Crystal; Symmetry; Functional; Result
titanium tin oxide (TiSn₂O₄); #14; DFT (r2SCAN); "unit cell volume 221.3 Å³; number of formula units Z 2"
iron oxide (Fe₁₅O₁₆); #2; r2SCAN+U+rVV10; "cell volume V 324.3 Å³; number of atoms in the cell 31"
gold selenide (Au₂Se); #63; SevenNet-l3i5 (machine-learned potential); unit-cell volume (12 atoms) 297.3 Å³
Sn₄S₅Te₃; #8; DFT-PBEsol; "conventional cell volume 625.9 Å³; number of formula units Z 2"
Ba₄CuSb₃O₁₂; #229; DFT (r2SCAN); volume of the unit cell (Z = 2) 563.2 Å³
VInO3; R-3; hybrid DFT (HSE06); "unit cell volume (hexagonal axes) 341.3 Å³; number of atoms in the cell 30; volume per atom 11.38 Å³"
MgO; Fm-3m; DFT (LDA); "cell volume V (8 atoms) 72.09 Å³; volume per atom 9.011 Å³"
titanium ruthenium tin germanide (Ti₄Ru₈SnGe₃); #221; DFT-PBEsol; "conventional cell volume 223.4 Å³; number of formula units Z 1"